First-principles data

rhombohedral La2Pd6P (space group No. 166), (0001) slab, 22.6 Å film / HISS / work function: 4.18 eV
hexagonal BaAcAg4 (space group No. 191) / DFT-r2SCAN / colour CIELAB (L*): 85 / colour CIELAB (a*): -4 / colour CIELAB (b*): 11 / colour CIELAB (C*): 12